DFT results

- ZnVO3 in Pnma, (001) surface, 10.1 Å film: HSE06 hybrid DFT (remark: doubtful: it includes the strain energy of another functional's geometry) surface energy σ 1.1 J m-2
- Ca3CuAu6Ge4 in Imm2: r2SCAN meta-GGA V_zz(Cu) 3.15 ×10²¹ V/m², Cu quadrupolar asymmetry parameter η_Q 0.59, absolute value of eQV_zz/h at the copper nucleus 16.7 MHz, frequency of the uppermost Cu NQR line 8.84 MHz
- W2RhAl in I4/mmm: vdW-DF-cx near-Fermi-level density of states (DOS, window half-width ≈ 0.2 eV) 0.607 states/eV per atom, ⟨v_F⟩ 5.172 10⁵ m/s
- AgCu2I4 in P-42m, (001) in-plane biaxial strain of -1.2%: HSE06 hybrid DFT elastic strain energy 0.641 meV/atom, avg. in-plane stress (+ = tension) -0.176 GPa
- copper aluminum ditelluride in I-42d, (100) in-plane biaxial strain of -3%: DFT (PBEsol) lowest zone-centre optic mode frequency (negative when imaginary) 51.51 cm-1
- KAg2TaSe4 in Ama2: r2SCAN+rVV10 m_h* along a 0.71 m₀, hole mass along the b-axis 2.6 m₀, hole effective mass along the c axis 2.8 m₀
- Rb2CdGeSe4 in I-4: HSE06 hybrid DFT strong-absorption onset (α = 10 μm⁻¹) 3.273 eV, R(589 nm) 15.95 %, index of refraction n for 589 nm light 2.330, k at 589 nm 0.000, index of refraction n for 193 nm light 2.181, k at 193 nm 1.499
- SrSe(100) (Fm-3m) deposited on Mg2Ge(110) (Fm-3m), coincidence cell 2: r2SCAN+rVV10 with HSE06 band edges valence band offset E_v(SrSe) − E_v(Mg2Ge) -1.72 eV, conduction band offset E_c(SrSe) − E_c(Mg2Ge) 0.798 eV